ErFe₂B₂ in I4/mmm, tetragonal by DFT-r2SCAN => stiffness coefficient c11 288 GPa, stiffness coefficient c12 218 GPa, stiffness coefficient c13 101 GPa, stiffness coefficient c33 203 GPa, stiffness coefficient c44 142 GPa, stiffness coefficient c66 196 GPa
Sr8Ca2La in C2/m by DFT-r2SCAN => stiffness coefficient c11 24.4 GPa, stiffness coefficient c12 12.1 GPa, stiffness coefficient c13 3.6 GPa, stiffness coefficient c22 16.7 GPa, stiffness coefficient c23 11.7 GPa, stiffness coefficient c33 25.7 GPa
C49 zirconium disilicide by DFT-r2SCAN => stiffness coefficient c11 249 GPa, stiffness coefficient c12 77.2 GPa, stiffness coefficient c13 87.0 GPa, stiffness coefficient c22 187 GPa, stiffness coefficient c23 67.6 GPa, stiffness coefficient c33 297 GPa
PdCuAu₆ in P4/mmm, tetragonal by DFT-r2SCAN => stiffness coefficient c11 179 GPa, stiffness coefficient c12 151 GPa, stiffness coefficient c13 145 GPa, stiffness coefficient c33 180 GPa, stiffness coefficient c44 36.5 GPa, stiffness coefficient c66 38.1 GPa
SrCaLa2Ni in P4/mmm by DFT-r2SCAN => stiffness coefficient c11 48.0 GPa, stiffness coefficient c12 30.0 GPa, stiffness coefficient c13 16.1 GPa, stiffness coefficient c33 48.2 GPa, stiffness coefficient c44 14.2 GPa, stiffness coefficient c66 14.1 GPa
HfTi2N4 in Cmcm by DFT-r2SCAN => stiffness coefficient c44 170 GPa, stiffness coefficient c55 133 GPa, stiffness coefficient c66 185 GPa
Ca13Ir2 in P-1 by DFT-r2SCAN => stiffness coefficient c44 13.6 GPa, stiffness coefficient c55 11.4 GPa, stiffness coefficient c66 11.0 GPa, stiffness coefficient c14 1.0 GPa, stiffness coefficient c15 -2.9 GPa, stiffness coefficient c16 2.6 GPa
InCr₅S₈ in P1, triclinic by DFT-r2SCAN => stiffness coefficient c24 -11.4 GPa, stiffness coefficient c25 -0.3 GPa, stiffness coefficient c26 3.0 GPa, stiffness coefficient c34 -4.2 GPa, stiffness coefficient c35 -1.4 GPa, stiffness coefficient c36 0.3 GPa
MnAu in P4/mmm, tetragonal by DFT-r2SCAN => stiffness coefficient c11 141 GPa, stiffness coefficient c12 120 GPa, stiffness coefficient c13 109 GPa, stiffness coefficient c33 144 GPa, stiffness coefficient c44 70.3 GPa, stiffness coefficient c66 83.5 GPa
RhV₄S₈ in P1̄, triclinic by DFT-r2SCAN => stiffness coefficient c44 55.1 GPa, stiffness coefficient c55 47.5 GPa, stiffness coefficient c66 42.1 GPa, stiffness coefficient c14 4.1 GPa, stiffness coefficient c15 9.0 GPa, stiffness coefficient c16 4.6 GPa
BaSrPtO₃ in C2/m, monoclinic by DFT-r2SCAN => stiffness coefficient c46 4.1 GPa
Ti₄PdIn in P4/mmm, tetragonal by DFT-r2SCAN => stiffness coefficient c11 202 GPa, stiffness coefficient c12 84.9 GPa, stiffness coefficient c13 113 GPa, stiffness coefficient c33 137 GPa, stiffness coefficient c44 94.9 GPa, stiffness coefficient c66 64.5 GPa
perovskite InCrO₃ by r2SCAN+U => stiffness coefficient c44 84.9 GPa, stiffness coefficient c55 112 GPa, stiffness coefficient c66 93.6 GPa
C₇H₇KO₆S in P1̄, triclinic by r2SCAN+rVV10 => stiffness coefficient c45 3.5 GPa, stiffness coefficient c46 -2.0 GPa, stiffness coefficient c56 -1.6 GPa
Co₂PtS₄ in Fd3̄m, cubic by DFT-r2SCAN => stiffness coefficient c11 172 GPa, stiffness coefficient c12 129 GPa, stiffness coefficient c44 46.5 GPa
Y2ScZrP4 in P2/m by DFT-r2SCAN => stiffness coefficient c46 22.2 GPa